We ran r²SCAN on TaPd2Pt4 (space group C2/m) and found that its elastic tensor component C44 is 115 GPa, its elastic tensor component C55 is 73.3 GPa, its elastic tensor component C66 is 118 GPa, its elastic tensor component C15 is -15.1 GPa, its elastic tensor component C25 is -1.8 GPa and its elastic tensor component C35 is 22.3 GPa.